Computed values

tetragonal Ti₂ZrVN₄ in P4/mmm was studied in r2SCAN, where its density equals 6.047 g/cm^3, its mean nearest-neighbour distance equals 2.061 Å, its a-axis length equals 3.060 Å, its cell parameter along the c axis equals 8.617 Å and its average V-site bond length (6 nearest neighbors) equals 2.136 Å.